First-principles data

| Compound | Space group | System | Functional | Remark | Result |
|---|---|---|---|---|---|
| I6 Mg2 Sr1 | C2/m | - | r²SCAN+rVV10 | - | mean electron mass 0.63 m_e |
| Ca[B(OH)4]2 | P-1 | - | r²SCAN+rVV10 | - | exfoliation energy 53.1 meV/Å²; exfoliation energy 65 meV/atom; exfoliation energy without relaxing the layer 69.4 meV/Å²; layer ionisation energy 6.61 eV |
| N10 Si7 Sr1 | Pc | Al_Si, crystallographic site 2a located at 0.1, 0.38, 0.36 | r²SCAN with HSE06 band edges | further charges may be stable | unpaired electrons (charge 0) 1; unpaired electrons (charge -1) 0.00 |
| C1 Co6 Mg2 | Fm3̄m | - | r2SCAN | - | interband ε2 (3 eV) 11; interband ε2 (5 eV) 7.3 |
| BaMg₂Bi₂ (0001) (P3̄m1)/HfO₂ (111) (Fm3̄m) stack | - | - | r²SCAN+rVV10 with HSE06 band edges | - | valence offset (film less substrate) 4.85 eV; conduction offset (film less substrate) -0.0144 eV |
| Ti2 W3 | R3̄m | +2% (0001) biaxial strain | r2SCAN | - | lowest optical phonon at the zone centre (negative if imaginary) 142.8 cm⁻¹ |
| Ag2 Cd1 S1 Sn1 Te3 | Cm | - | r²SCAN+rVV10 | - | rms displacement along one axis at 298 K (Ag) 0.206 Å; rms displacement along one axis at 298 K (Cd) 0.162 Å; rms displacement along one axis at 298 K (Sn) 0.126 Å; rms displacement along one axis at 298 K (Te) 0.149 Å; rms displacement along one axis at 298 K (S) 0.141 Å |
| Nb1 Ta2 W8 | C2/m | - | r2SCAN | - | elastic constant (C46) 3.7 GPa |
| Al1 F6 In1 Sn1 | Cm | - | r²SCAN+rVV10 | - | energy above hull 93 meV/atom; cohesive energy 4.59 eV/atom; density 4.61 g/cm³; formation energy with spin-orbit coupling -2.901 eV/atom |
| IrP2 | P21/c | As on P's site, site 4e at 0.34 0.62 0.13, in the growth that favours it most | r²SCAN with HSE06 band edges | - | formation energy with Fermi level in mid gap 0.14 eV |
| Ca1 O6 V2 | C2/m | free holes | r²SCAN + spin-orbit coupling | - | Seebeck coefficient at 300 K (doping 1e+18 per cm³) 756 μV/K; Seebeck coefficient at 300 K (doping 1e+19 per cm³) 558 μV/K; Seebeck coefficient at 300 K (doping 1e+20 per cm³) 361 μV/K; Seebeck coefficient at 300 K (doping 1e+21 per cm³) 170 μV/K |
| Ca2 Cr3 O8 | P1̄ | - | r²SCAN+U | - | mean Bader charge (Ca) 1.62 e; mean Bader charge (Cr) 2.06 e; mean Bader charge (O) -1.18 e |
| C₆HOF₅ | P2₁/c | - | r²SCAN+rVV10 | - | electron mass (at 4° from [101]) 0.58 m_e; electron mass (along b) 0.65 m_e; electron mass (at 17° from [10−1]) 0.71 m_e |
| Au2 Ga2 In1 | P6₃/mmc | - | r2SCAN | - | electron phonon coupling lambda 0.46; three lowest branches share of lambda 27 %; superconducting temperature 0.40 K; superconducting temperature anisotropic 0.40 K; superconducting temperature by McMillan's formula 0.50 K; superconducting temperature by Allen and Dynes formula 0.51 K |
| Co1 Hf2 In1 | P4/mmm | moments aligned ferromagnetically | LDA | - | density of states within about 0.4 eV of the Fermi level 1.014 states/eV per atom; spin polarisation near the Fermi level -0.78 %; largest spin moment on one atom 0.522 μB |
| L21 Ni₂ZnGe | - | - | r2SCAN | - | superconducting gap 0.27 meV; gap spread 110 %; London penetration depth 36 nm; coherence length 340 nm; Sommerfeld coefficient with phonon enhancement 6.7 mJ/(K² mol of formula units); states of both spins at Fermi level 0.44 per eV per atom |
| PbHf0.25Sn0.75O3/BaTi0.25Ge0.75O3 on GdScO3(001) | - | - | a dielectric-dependent hybrid + spin-orbit coupling | - | hole barrier from the first layer into the second 0.536 eV; calculated first layer's gap 3.287 eV; calculated second layer's gap 3.167 eV |
| CdCON₂H₄Cl₂ | P1̄ | - | r²SCAN+rVV10 | - | bulk modulus 20 GPa |
| Rh4 Ru1 | I4/m | - | r2SCAN | - | permittivity at 633 nm (ε1) -37; permittivity at 633 nm (ε2) 37 |
| Cu4 Sn2 Sr1 | I4/mcm | - | PBEsol+D3 | - | density of states within about 0.4 eV of the Fermi level 0.286 states/eV per atom |
| Al3 Cu1 W4 | P3m1 | - | EAM (force field) | - | bulk modulus 103 GPa |
| K1 Nb1 Se2 | P6₃/mmc | in the KNbS₂ lattice | PBEsol | - | calculated smallest direct gap 1.599 eV |
| Ba16Mn7SnO32 | C2/m | - | r²SCAN+U | - | density 6.41 g/cm³; energy above competing phases 23 meV/atom |
| Bi1 Nb3 Ti4 | P4/mmm | - | r2SCAN | - | energy of formation 0.0 eV/atom |